Simulation summary

Within DFT-HSE06, the (100) surface of CdSn4Se5 [I4/m] (9.3 Å film) is found to have an average nearest-neighbor distance of 2.733 angstrom, a vertical distance between the film's topmost and bottommost nuclei of 8.592 angstrom and a shortest interatomic distance of 2.687 angstrom.
Within r²SCAN+rVV10, Ba2MnTe3 [Pnma] is found to have an absolute local spin moment on Mn including SOC of 4.30 μ_B.
A neutral hydrogen interstitial defect (H_i) in Ba2Ag2SeTeF2 [P4mm] (32-atom cell) was studied in DFT-r2SCAN, where its computed maximum bandgap in the neighbourhood of the Fermi energy equals 0.932 eV and its computed electronic gap between occupied and empty levels equals 0.932 eV.
Within r²SCAN+rVV10, Rb2Pb2Te2S [C2/m] is found to have an effective mass of electrons of 0.61 m₀.